r2SCAN+SOC gives holes in the valence band of YbI₂ (P3̄m1, no. 164) (remark: The undoped crystal's own electrons and holes change the coefficient by 10 μV/K or more up to 10¹⁹ per cm³ at 300 K, up to 10²¹ at 600 K and up to 10²¹ at 900 K, and the second set's often at heavier doping and lower temperature too. Those values, of which some even have their sign reversed, hang on the gap, and on giving electrons and holes the same relaxation time. r2SCAN usually makes a gap too narrow. HSE06 gives these bands a gap of 2.43 eV; The holes are so heavy that they may hop rather than move in bands, which the calculation assumes) a thermoelectric power at 600 K and a carrier density of 1e+18 cm⁻³ of -329 μV/K, a thermoelectric power at 600 K and a carrier density of 1e+19 cm⁻³ of -336 μV/K, a thermoelectric power at 600 K and a carrier density of 1e+20 cm⁻³ of -389 μV/K and a thermoelectric power at 600 K and a carrier density of 1e+21 cm⁻³ of -71 μV/K.

r2SCAN+SOC predicts that holes in the valence band of Bi₂Cu₂O₂SeS (P4mm, no. 99) (remark: The undoped crystal's own electrons and holes change the coefficient by 10 μV/K or more up to 10¹⁸ per cm³ at 300 K, up to 10¹⁹ at 600 K and up to 10²⁰ at 900 K, and the second set's often at heavier doping and lower temperature too. Those values, of which some even have their sign reversed, hang on the gap, and on giving electrons and holes the same relaxation time. r2SCAN usually makes a gap too narrow. HSE06 gives these bands a gap of 0.82 eV) has a thermoelectric power at 600 K and a carrier density of 1e+18 cm⁻³ of -129 μV/K, a thermoelectric power at 600 K and a carrier density of 1e+19 cm⁻³ of 213 μV/K, a thermoelectric power at 600 K and a carrier density of 1e+20 cm⁻³ of 346 μV/K and a thermoelectric power at 600 K and a carrier density of 1e+21 cm⁻³ of 169 μV/K.

r2SCAN+SOC gives electron transport in SrAu₂P₄ (Fddd, no. 70) (remark: The undoped crystal's own electrons and holes change the coefficient by 10 μV/K or more up to 10¹⁸ per cm³ at 300 K, up to 10²⁰ at 600 K and up to 10²⁰ at 900 K, and the second set's often at heavier doping and lower temperature too. Those values, of which some even have their sign reversed, hang on the gap, and on giving electrons and holes the same relaxation time. r2SCAN usually makes a gap too narrow. HSE06 gives these bands a gap of 0.45 eV) a thermoelectric power at 600 K and a carrier density of 1e+18 cm⁻³ of 59 μV/K, a thermoelectric power at 600 K and a carrier density of 1e+19 cm⁻³ of -70 μV/K, a thermoelectric power at 600 K and a carrier density of 1e+20 cm⁻³ of -218 μV/K and a thermoelectric power at 600 K and a carrier density of 1e+21 cm⁻³ of -83 μV/K.

r2SCAN+SOC gives electrons in Cs3Bi2Br9 (P-3m1) a thermoelectric power at 600 K and a carrier density of 1e+18 cm⁻³ of -563 μV/K, a thermoelectric power at 600 K and a carrier density of 1e+19 cm⁻³ of -366 μV/K, a thermoelectric power at 600 K and a carrier density of 1e+20 cm⁻³ of -183 μV/K and a thermoelectric power at 600 K and a carrier density of 1e+21 cm⁻³ of -40 μV/K.

HSE06+SOC predicts that electrons in AgBiCr4O14 (I4) (remark: The electrons are so heavy that they may hop rather than move in bands, which the calculation assumes) has a thermoelectric power at 600 K and a carrier density of 1e+18 cm⁻³ of -781 μV/K, a thermoelectric power at 600 K and a carrier density of 1e+19 cm⁻³ of -582 μV/K, a thermoelectric power at 600 K and a carrier density of 1e+20 cm⁻³ of -384 μV/K and a thermoelectric power at 600 K and a carrier density of 1e+21 cm⁻³ of -185 μV/K.

HSE06+SOC predicts that electron transport in Sr₂GaGeP (P2₁/m, no. 11) has a thermoelectric power at 600 K and a carrier density of 1e+18 cm⁻³ of -37 μV/K, a thermoelectric power at 600 K and a carrier density of 1e+19 cm⁻³ of -397 μV/K, a thermoelectric power at 600 K and a carrier density of 1e+20 cm⁻³ of -240 μV/K and a thermoelectric power at 600 K and a carrier density of 1e+21 cm⁻³ of -75 μV/K.

r2SCAN+SOC predicts that holes in the valence band of C₁₆H₁₆CdO₁₀S (C2, no. 5) (remark: The holes are so heavy that they may hop rather than move in bands, which the calculation assumes) has a thermoelectric power at 600 K and a carrier density of 1e+18 cm⁻³ of 733 μV/K, a thermoelectric power at 600 K and a carrier density of 1e+19 cm⁻³ of 534 μV/K, a thermoelectric power at 600 K and a carrier density of 1e+20 cm⁻³ of 334 μV/K and a thermoelectric power at 600 K and a carrier density of 1e+21 cm⁻³ of 118 μV/K.

HSE06+SOC gives holes in the valence band of Cr₂ZrO₈ (P3̄m1, no. 164) a thermoelectric power at 600 K and a carrier density of 1e+18 cm⁻³ of 853 μV/K, a thermoelectric power at 600 K and a carrier density of 1e+19 cm⁻³ of 654 μV/K, a thermoelectric power at 600 K and a carrier density of 1e+20 cm⁻³ of 456 μV/K and a thermoelectric power at 600 K and a carrier density of 1e+21 cm⁻³ of 259 μV/K.

HSE06+SOC gives holes in SrPo (Fm-3m) a thermoelectric power at 600 K and a carrier density of 1e+18 cm⁻³ of 502 μV/K, a thermoelectric power at 600 K and a carrier density of 1e+19 cm⁻³ of 306 μV/K and a thermoelectric power at 600 K and a carrier density of 1e+20 cm⁻³ of 132 μV/K.

HSE06+SOC predicts that electron transport in CsSi(P₂O₇)F (P2₁, no. 4) has a thermoelectric power at 600 K and a carrier density of 1e+18 cm⁻³ of -501 μV/K, a thermoelectric power at 600 K and a carrier density of 1e+19 cm⁻³ of -305 μV/K and a thermoelectric power at 600 K and a carrier density of 1e+20 cm⁻³ of -129 μV/K.

r2SCAN+SOC gives holes in CdP2 (Pna21) a thermoelectric power at 600 K and a carrier density of 1e+18 cm⁻³ of 666 μV/K, a thermoelectric power at 600 K and a carrier density of 1e+19 cm⁻³ of 469 μV/K, a thermoelectric power at 600 K and a carrier density of 1e+20 cm⁻³ of 284 μV/K and a thermoelectric power at 600 K and a carrier density of 1e+21 cm⁻³ of 147 μV/K.

HSE06+SOC predicts that holes in Ba2AlTaO6 (Fm-3m) has a thermoelectric power at 600 K and a carrier density of 1e+18 cm⁻³ of 817 μV/K, a thermoelectric power at 600 K and a carrier density of 1e+19 cm⁻³ of 619 μV/K, a thermoelectric power at 600 K and a carrier density of 1e+20 cm⁻³ of 421 μV/K and a thermoelectric power at 600 K and a carrier density of 1e+21 cm⁻³ of 226 μV/K.